Simulation summary

Compound	Symmetry	System	Functional	Remark	Result
VTlF8	Amm2	keeping the TlNbF8 lattice	DSH	-	calculated smallest direct gap 6.506 eV; median energy of the optical transitions 11.17 eV
Ir2RhFe	P4/mmm	-	r²SCAN	-	plasma frequency 5.54 eV; rms Fermi velocity 4.31 ×10⁵ m/s; resistivity times mean free path 7.66 ×10⁻¹⁶ Ω m²; lowest plasma frequency 4.28 eV; highest plasma frequency 6.08 eV; resistivity times mean free path along best axis 6.61 ×10⁻¹⁶ Ω m²
Ag2Ni2CoRh	P1	-	HSE12s	-	calculated band gap 0.00 eV
Ti4MnS8	C2/m	-	r²SCAN	-	states at the Fermi level per eV per atom of its element (Mn 3d) 0.11; states at the Fermi level per eV per atom of its element (Ti 3d) 0.77; states at the Fermi level per eV per atom of its element (S 3p) 0.066
SnPd6Ca12	Im-3	-	r²SCAN	-	magnetisation 0.028 T; spin polarisation at Fermi level -22 %
cubic aluminum (111)/hexagonal Pt2B (0001) junction, lattice match 3	-	-	r²SCAN+rVV10	-	work of separation 4.54 J/m²; shortest distance across 2.62 Å; contact potential -1.20 eV
Th2AmAs3	Immm	-	r²SCAN+rVV10	-	magnetic moment 0.00 μB/atom
In2Ba3Si2	Immm	-	r²SCAN	-	states at the Fermi level per eV per atom of its element (Ba 5d) 0.52; states at the Fermi level per eV per atom of its element (In 5s) 0.036; states at the Fermi level per eV per atom of its element (In 5p) 0.27; states at the Fermi level per eV per atom of its element (Si 3p) 0.19
BaTeI (010)	Immm	16.2 Å thick	EV93	-	surface ionization energy 4.48 eV
1T-CrTe2	-	-	HSE06+D3	D3 may have made this false	formation energy -0.48 eV/atom
Zn3Sn2O7	Cmc21	(110) surface, ending in O over Zn	r²SCAN	-	calculated gap at face 1.16 eV
TaZr4N4	I4/m	-	r²SCAN+rVV10, from the optical spectrum	-	plasma energy of the free electrons 3.55 eV
ThHTeI	R3m	temperature: 300 K	r²SCAN+rVV10	-	lattice thermal conductivity (a) 9.9 W/(m K); lattice thermal conductivity (b) 9.9 W/(m K); lattice thermal conductivity (c) 1.5 W/(m K)
C12H21NO	P21	-	r²SCAN+rVV10	-	mean Bader charge (C) 0.11 e; mean Bader charge (H) 0.04 e; mean Bader charge (O) -1.20 e; mean Bader charge (N) -1.05 e
AlGaZnF6	P312	-	r²SCAN	-	electron effective mass 0.62 m_e
Y3Si2S8At	C2/c	-	r²SCAN	-	mean Bader basin volume (Y) 15.2 Å³; mean Bader basin volume (Si) 5.2 Å³; mean Bader basin volume (S) 27.3 Å³; mean Bader basin volume (At) 45.1 Å³